First-principles data

amorphous CaO on InP
functional: dielectric-dependent PBE0
remark: a learned potential made the glass; this method failed its lab check
calculated Eg,ins: 4.768 eV

Ba2Ir3CuSn4 (P-4m2)
functional: DFT-r2SCAN
unsigned quadrupole coupling constant (QCC) of Cu: 14.9 MHz
position of the highest-frequency peak in the copper NQR spectrum: 7.44 MHz

orthorhombic ZrPtPd2 (Cmcm, No. 63), (001) face, 9.2-Å-thick slab
functional: DFT-PBEsol
WF: 5.0 eV

orthorhombic MgLuAlO4 (Imma, No. 74)
functional: DFT-r2SCAN
lowest q = 0 optical phonon frequency ν_opt (minus sign if imaginary): 75.14 cm-1

Mg2Sc6C (Fm-3m)
functional: HISS
lowest q = 0 optical phonon frequency ν_opt (minus sign if imaginary): 47.51 cm-1

Ba2Au4ZnGaIn2 (C222), +2% biaxial strain in the (001) plane
functional: DFT-HSE06
lowest q = 0 optical phonon frequency ν_opt (minus sign if imaginary): 25.01 cm-1

Gd/BAs(001) Schottky junction
functional: r2SCAN with HSE06 band edges
remark: this method failed a lab check: a barrier's change between two contacts on one III–V crystal; this method failed a lab check: a barrier's change between two nitrides or other such compounds on Si or Ge; 4f levels left out
n-type Schottky barrier height: 1.18 eV
p-type Schottky barrier height: 0.58 eV

trigonal TiV3Ga2C2 (P3m1, No. 156)
functional: DFT-r2SCAN
plasma frequency ωp: 3.0 eV
⟨v_F²⟩^(1/2): 0.31 ×10⁶ m/s
Fermi-level density of states g(EF) summed over spin: 0.42 per eV per atom
λ: 0.25
transport EPC parameter: 0.28
phonon energy at which the cumulative transport electron-phonon coupling reaches half its total: 32 meV

tetragonal V4Ru5In (P4/mmm, No. 123)
functional: DFT-r2SCAN
slope of ln(magnetic moment) vs. ln(volume): 2.80
hydrostatic bulk modulus: 222 GPa

PdTeI2 (P-1), holes
functional: HSE06 + SOC
largest ratio of power factor to scattering time at 600 K: 25 ×10¹⁰ W/(m K² s)
largest ratio of power factor to scattering time at 900 K: 39 ×10¹⁰ W/(m K² s)

tetragonal Li2BeTiO4 (I-4, No. 82)
functional: DFT-r2SCAN
volume per atom: 10 Å3/atom

tetragonal MnAu5Cu (P4/mmm, No. 123)
functional: PBEsol+DMFT
largest long-lived d-shell local moment in the paramagnetic state: 3.970 Bohr magnetons
largest instantaneous d-shell magnetic moment: 4.042 Bohr magnetons

orthorhombic ZnNiVO(PO4)2 (Pnma, No. 62)
functional: DFT-HSE06
calculated smallest valence-to-conduction band separation at the same k-point: 3.63 eV

trigonal CaPtTeO6 (P312, No. 149)
functional: DFT-HSE06
ε∞: 3.97
refr. index: 1.99
birefringence: 0.374
reflectivity below the band gap: 0.110
high-frequency polarizability α∞: 14.0 Å³ per formula unit

orthorhombic LuScMn2Ru2Si4 (C222, No. 21)
functional: DFT-HSE06
net magnetic moment μ: 0.6 Bohr magnetons per atom

InGaZnO4 glass, Co incorporated on the Ga site, averaged over sites
functional: DFT-HSE06
remark: this method missed its lab check; a learned potential made the glass
ε_vert(+1→0) − E_VBM: 1.78 eV
EC − Et, vertical transition +1 → 0: 0.91 eV
ε_vert(0→+1) − E_VBM: 0.08 eV
EC − Et, vertical transition 0 → +1: 2.65 eV
ε_vert(-1→0) − E_VBM: 1.12 eV
EC − Et, vertical transition -1 → 0: 1.57 eV